Simulation summary

ZnRb2SiO4 [I-4, no. 82] by r2SCAN+rVV10 → net magnetic moment μ 0.0 μ_B/atom
CIPSe [P-31c, no. 163] by r2SCAN+rVV10 → E(VB) − E(VB−1) 0.00 eV
PdZn8Ca7O16 [Pmn21, no. 31], (010) surface plane by r2SCAN → E_surf 1.3 J/m2
C30H18O6 [P-1, no. 2] by r2SCAN+rVV10 shifted to the HSE06 gap → n(589 nm) at 52° from the b axis 1.73, n(589 nm) at 39° from the a axis 2.06, 589 nm refractive index for polarization 41° off the c-axis 2.18
Sc2Te [I4/mmm, no. 139], under biaxial strain of +3% in the (001) plane, other dimensions fixed by HSE06 → density of electronic states g(E) within roughly 0.2 eV on either side of the Fermi level 0.842 states/eV per atom, E_strain 21.11 meV per atom, mean in-plane stress σ_∥ (positive = tensile) 4.599 GPa
wurtzite aluminum nitride, N_i–O_N complex by r2SCAN (remark: O_N–N_i(-2) has rearranged away from the named sites) → metastable double acceptor level (-1/-2) above E_v 2.23 eV
Co6MgGe6 [Immm, no. 71] by r2SCAN → unscreened plasma frequency 3.72 eV, RMS Fermi velocity 4.69 ×10⁵ m/s, figure of merit ρ_0λ 18.6 ×10⁻¹⁶ Ω m², plasma frequency along the direction where it is lowest 1.83 eV, plasma frequency along the direction where it is highest 5.88 eV, ρλ product along the best axis 7.84 ×10⁻¹⁶ Ω m²
lanthanum diselenide [Immm, no. 71] by PBEsol (remark: doubtful) → static k value 16
NpS2Cl2 [C2/m, no. 12] by r2SCAN+rVV10 → bulk modulus 20 GPa
CrAg2O2 [P-3m1, no. 164] by r2SCAN+U → ΔH_f -1.3 eV/atom
Nb2TiO5 [P-1, no. 2] by r2SCAN+U → largest local moment 0.58 μB, magnetisation μ_0M 0.00 T, E(lowest non-FM order) − E(FM) -2 meV per magnetic atom
AuS2Cl [C2221, no. 20] by SevenNet-0+D3(BJ) (machine-learned potential) → ΔH_f -0.2 eV/atom
Sn3AuMg4 [P4/mmm, no. 123] by r2SCAN → resistivity–mean free path product along the worst axis 15.7 ×10⁻¹⁶ Ω m²
cubic gallium arsenide (110)/ilmenite-type calcium stannate (10-14) stack by r2SCAN+rVV10 → work of separation (WoS) 1.34 J/m2, shortest film–substrate distance 1.90 Å, interface dipole Δ 0.585 eV
Al3FeMn2 [P4/mmm, no. 123] by Meep, on r2SCAN → wire-grid polarizer extinction ratio at 248 nm 33.5 dB, TM transmittance of the wire-grid polarizer at 248 nm 44 %
Tc2NiSr3O9 [P-3m1, no. 164] by HSE06 → calculated VBM–CBM gap 1.2 eV